DFT results

Calculations on Ni2Rh3O8 in C2/m with r²SCAN+U yield a 11 component of the elastic stiffness tensor in Voigt notation of 164 GPa, a 12 component of the elastic stiffness tensor in Voigt notation of 90.4 GPa, a 13 component of the elastic stiffness tensor in Voigt notation of 113 GPa, a 22 component of the elastic stiffness tensor in Voigt notation of 328 GPa, a 23 component of the elastic stiffness tensor in Voigt notation of 98.8 GPa and a 33 component of the elastic stiffness tensor in Voigt notation of 270 GPa.

Calculations on Cu$_{2}$Co$_{2}$TeO$_{6}$ in C2/m, #12 with LDA+U yield a total magnetic moment per atom of 0.55 Bohr magnetons per atom.

With r²SCAN+rVV10, we obtain for GaAl$_{2}$Te$_{3}$ in C2/m, #12 a theoretical band gap E$_{g}$ of 1.62 eV.

With PBEsol, we obtain for isoferroplatinum (FePt$_{3}$) a room-temperature resistivity of 22.0 μΩ cm.

Calculations on In$_{2}$Ga$_{3}$P$_{2}$Sb$_{3}$ in Cm, #8 with r²SCAN+D3(BJ)-ATM yield a mean atomic volume of 27.0 Å3/atom.

Calculations on Sr$_{2}$Cu$_{3}$InGa$_{4}$ in P$\bar{4}$m2, #115 with r²SCAN yield a shear modulus G of 34.6 GPa, a modulus of elasticity of 88.6 GPa, a Poisson's coefficient ν of 0.28, a volumetric mass density of 6.34 g cm⁻³, a bulk modulus of elasticity of 66.9 GPa and a universal elastic anisotropy index of 0.49.

Calculations on HfNbZnIn in P4mm, #99 with PBEsol yield a lowest zone-center optical phonon frequency (negative if imaginary) of 92.89 1/cm.

Calculations on Li4BaCu3F12 in Im-3 with HSE06 yield a theoretical band gap E$_{g}$ of 5.56 eV.